WMoO6 (Pmm2); LDA; unit cell volume (8 atoms): 108.3 Å³
GaRbGeCl6 (P312); r2SCAN; unit cell volume: 274.2 Å³; number of atoms in the cell: 9
InCu4Dy (F-43m); r2SCAN; unit cell volume (Z = 4): 370.9 Å³
VTi3O6 (C2); r²SCAN+U+rVV10; unit cell volume (Z = 8): 860.0 Å³
Pb7EuTh8Cl48 (P-3); r²SCAN+rVV10; unit cell volume: 1990 Å³; number of atoms in the cell: 64; volume per atom: 31.10 Å³
VO2 (C2); r²SCAN+U; unit cell volume (24 atoms): 274.1 Å³; volume per atom: 11.42 Å³
FePtAl2 (P4/mmm); SevenNet-0 (machine-learned potential); unit cell volume (Z = 1): 51.90 Å³
IrRu5MoW (Amm2); SevenNet-0 (machine-learned potential); unit cell volume: 231.1 Å³; number of atoms in the cell: 16
LiCd2Ge (F-43m); r²SCAN+D3(BJ); unit cell volume (16 atoms): 302.2 Å³
W2SiGe (C2/m); optB88-vdW; unit cell volume: 123.7 Å³; number of formula units Z: 2
10H-zinc sulfide; SevenNet-0 (machine-learned potential); unit cell volume: 405.0 Å³; number of formula units Z: 10; volume per atom: 20.25 Å³
ZnRu3Ba2P4 (P4_2/mcm); r²SCAN+rVV10; unit cell volume (Z = 2): 397.8 Å³
wurtzite cadmium selenide (P6_3mc); PBEsol; unit cell volume: 113.0 Å³; number of formula units Z: 2
PdTi2Si2 (P4/mbm); r²SCAN+SOC; unit cell volume: 147.1 Å³; number of formula units Z: 2
Ti2ScLuO7 (C2); r2SCAN; unit cell volume: 301.8 Å³; number of atoms in the cell: 22
TiBi2MgO6 (R-3); MACE-MPA-0 (machine-learned potential); unit cell volume (hexagonal axes): 383.9 Å³; number of atoms in the cell: 30
Pb4Se2STe (Cm); PBEsol; unit cell volume: 461.7 Å³; number of formula units Z: 2
TaTiAlO6 (P4_2nm); SevenNet-0 (machine-learned potential); unit cell volume (18 atoms): 190.6 Å³
AlGaNP (Pmm2); PET-OMAD-S (machine-learned potential); unit cell volume (Z = 1): 60.28 Å³
spinel sodium tungstate; PET-OMAD-S (machine-learned potential); unit cell volume: 761.7 Å³; number of formula units Z: 8
Hf4Ge4Se3S (I4mm); PBEsol; unit cell volume: 431.6 Å³; number of atoms in the cell: 24
Cu2Hf (I4/mmm); r2SCAN; unit cell volume (Z = 2): 89.04 Å³
PuCu2Ag3O6 (C2/m); r2SCAN; unit cell volume: 329.0 Å³; number of atoms in the cell: 24; volume per atom: 13.71 Å³
InRu2Ti (P4/mmm); PBEsol; unit cell volume: 60.56 Å³; number of formula units Z: 1